| formula | symmetry | system | method | remark | result |
|---|---|---|---|---|---|
| CrTi3O | Pm-3m | j: 0.55, double counting: fixed, bands: pbesol, kelvin: 600 | PBEsol+DMFT at 600 K with J = 0.55 eV and a fixed double counting | - | magnetic ions' share of the states at the poorer edge of the gap by DMFT, taken as 0 if there is no gap or a wide band sets it 0.00 % |
| NbEuBa2O6 | C2/c | - | r2SCAN meta-GGA | - | electron density of states mass 7.7 m_e; effective density of conduction states at 300 K 5.4e+20 per cm³; distance to the next conduction band of its spin 0.00 eV; distance to the conduction bottom of the other spin 2.44 eV; hole mass 3.8 m_e; hole density of states mass 4.2 m_e |
| Pd3Ti3GeSi2 | P-62m | - | r2SCAN meta-GGA | - | permittivity at 633 nm (ε1) 0.15; permittivity at 633 nm (ε2) 21 |
| Hf2CuLaN4 | Cmcm | vacancy on the hafnium sublattice (V_Hf), in equilibrium with the phases into which the crystal would decompose | r2SCAN with HSE06 band edges | - | formation energy with Fermi level at valence band top (charge -3) 5.14 eV; formation energy with Fermi level at valence band top (charge -4) 6.06 eV |
| Zn2Au10Sr | Fmmm | - | r2SCAN meta-GGA | - | states at Fermi level with spin-orbit coupling 0.28 per eV per atom |
| Sc4CoRhCu2 | R-3m | - | r2SCAN meta-GGA | - | unscreened plasma energy of free electrons 4.52 eV; least unscreened plasma energy over polarisations 4.32 eV; lowest plasmon 13.20 eV; plasmonic quality −ε1/ε2 at 633 nm 0.24; sunlight absorbed by an opaque piece 42 %; daylight through a 10 nm film 38 % |
| AmNpBa2O6 | Fm-3m | - | r2SCAN meta-GGA | - | mean electron mass 6.10 electron masses |
| Cs3Pb2Br4Cl3 | Imm2 | - | HSE06 hybrid DFT | - | calculated band gap 2.74 eV |
| Co2TiGe | Fm-3m | - | DFT (PBEsol) | - | current weighted mean free path at 300 K 6.3 nm; currents spin polarisation towards the majority 100 % |
| Co2ZnTe4 | Fd-3m | - | r2SCAN meta-GGA | - | vibrational free energy (50 K) 29 meV/atom; vibrational free energy (100 K) 25 meV/atom; vibrational free energy (200 K) 4 meV/atom; vibrational free energy (298 K) -27 meV/atom; vibrational free energy (600 K) -166 meV/atom; vibrational free energy (1000 K) -409 meV/atom |
| NiCoFeTa | Pmmm | - | r2SCAN meta-GGA | - | calculated band gap 0.00 eV |
| Ba2Sc2O5 | P4/mmm | - | DFT (PBEsol) | - | volume 15.3 Å³ per atom |
| Hf2ON2 | Cc | - | HSE06 hybrid DFT | - | calculated band gap 3.58 eV |
| non-crystalline Se60Si25Te15 | - | - | r2SCAN+rVV10 | a learned potential made the glass; its conductivities tend to be high | Cahill-Pohl minimum thermal conductivity at 300 K 0.24 W/(m K); Cahill-Pohl minimum thermal conductivity at high temperature 0.24 W/(m K); longitudinal speed of sound 2.10 km/s; transverse speed of sound 1.12 km/s |
| CuGe12Si16P3 | P1 | - | r2SCAN meta-GGA | - | gap slope with pressure 5.1 meV/GPa; calculated gap slope with log volume -0.44 eV; calculated least direct gap slope with log volume -2.43 eV; hydrostatic bulk modulus 85.9 GPa |
| (11-2) TaHf5C4 surface | C2/m | - | r2SCAN meta-GGA | - | work function 3.58 eV |
| Cr4Se3S3 | R3 | - | r2SCAN meta-GGA | - | isochoric specific heat at 298 K 0.417 J/(g K) |
| Nb8Pt | I4/mmm | - | r2SCAN meta-GGA | - | plasma frequency 5.17 eV; rms Fermi velocity 4.74 ×10⁵ m/s; resistivity times mean free path 9.58 ×10⁻¹⁶ Ω m²; lowest plasma frequency 4.76 eV; highest plasma frequency 5.90 eV; resistivity times mean free path along best axis 7.33 ×10⁻¹⁶ Ω m² |
| (001) FeB surface | I41/amd | Fe-terminated, with B beneath | r2SCAN meta-GGA | - | tensile surface stress averaged over directions 2.4 N/m |
| Ag3SbSe2S2 | C2 | - | r2SCAN with spin–orbit coupling | The undoped crystal's own electrons and holes change the coefficient by 10 μV/K or more up to 10¹⁸ per cm³ at 600 K and up to 10¹⁹ at 900 K, and the second set's often at heavier doping and lower temperature too. Those values, of which some even have their sign reversed, hang on the gap, and on giving electrons and holes the same relaxation time. r2SCAN usually makes a gap too narrow. HSE06 gives these bands a gap of 1.07 eV | undoped Seebeck coefficient (third, 300 K) -800 μV/K; undoped Seebeck coefficient (third, 600 K) -411 μV/K; undoped Seebeck coefficient (third, 900 K) -282 μV/K |
| AlGa2Zn6 | C2/m | - | r2SCAN meta-GGA | - | permittivity at 633 nm (ε1) -29; permittivity at 633 nm (ε2) 40 |
| ScMn2Co9 | R-3m | - | r2SCAN meta-GGA | - | field gradient Vzz (Sc) 3.24 ×10²¹ V/m²; field gradient's asymmetry (Sc) 0.00; quadrupole coupling size (Sc) 17.2 MHz; highest NQR line (Sc) 3.69 MHz; field gradient Vzz (Mn) 0.69 ×10²¹ V/m²; field gradient's asymmetry (Mn) 0.00 |
| Rh2GaBiS6 | P21/m | - | r2SCAN shifted to the HSE06 gap | - | calculated onset above band gap 0.36 eV; onset of direct absorption at 10 per μm 2.20 eV; direct absorption at 589 nm 5.4 per μm; efficiency of an ideal solar cell 0.5 μm thick by direct absorption 17.9 % |
| Hg3FrF9 | P6/mmm | - | HSE06 hybrid DFT | - | calculated band gap with spin-orbit coupling 0.00 eV |